At the r2SCAN+rVV10 level, AcPaC2 [R-3m] shows a unit cell volume (hexagonal axes, 12 atoms) of 229.4 Å³ and a volume per atom of 19.12 Å³.
According to r2SCAN+rVV10, CoSiTe4 [C2/m] has a unit cell volume of 719.5 Å³ and a number of atoms in the cell of 24.
At the GFN1-xTB (tight binding) level, NbW2MoS8 [P3m1] shows a unit cell volume of 204.0 Å³, a number of formula units Z of 1 and a volume per atom of 17.00 Å³.
According to HSE06, GeSi9C2 [Pmm2] has a unit cell volume of 197.6 Å³ and a number of atoms in the cell of 12.
At the LAK level, MgGe2TeO6 [Fm-3m] shows a unit cell volume (Z = 4) of 482.2 Å³.
According to r2SCAN, NbPdSi [Pnma] has a unit cell volume (12 atoms) of 180.7 Å³.
According to PBEsol, Ge3Si3N8 [R3] has a unit cell volume (hexagonal axes, 42 atoms) of 444.2 Å³ and a volume per atom of 10.58 Å³.
At the r2SCAN+rVV10 level, Ba2PtP2 [C2/m] shows a unit cell volume of 527.6 Å³ and a number of atoms in the cell of 20.
At the r2SCAN+rVV10 level, NiCo3S4 [P-3m1] shows a unit cell volume of 673.0 Å³ and a number of formula units Z of 6.
At the r2SCAN+rVV10 level, Cs3ScU2Te6 [C2/m] shows a unit cell volume (Z = 2) of 945.6 Å³ and a volume per atom of 39.40 Å³.
At the r2SCAN level, Mn2ZnC [R-3m] shows a unit cell volume (hexagonal axes) of 135.5 Å³ and a number of atoms in the cell of 12.
According to MACE-MPA-0 (machine-learned potential), KAsS3 [Immm] has a unit cell volume (20 atoms) of 586.8 Å³.